rhombohedral Li4ThGe2 (space group R-3m) / r2SCAN meta-GGA / conventional cell volume (hexagonal axes, 21 atoms) 394.6 Å³ / volume per atom 18.79 Å³
delafossite CuAlO2 (space group R-3m) / DFT (PBEsol) / conventional cell volume (hexagonal axes) 119.1 Å³ / number of atoms in the cell 12
orthorhombic In2SnO5 (space group Cmcm) / r2SCAN meta-GGA / conventional cell volume 452.6 Å³ / number of atoms in the cell 32 / volume per atom 14.14 Å³
monoclinic C2H4N4 (space group P2_1/c) / r2SCAN+rVV10 / conventional cell volume (40 atoms) 396.3 Å³ / volume per atom 9.908 Å³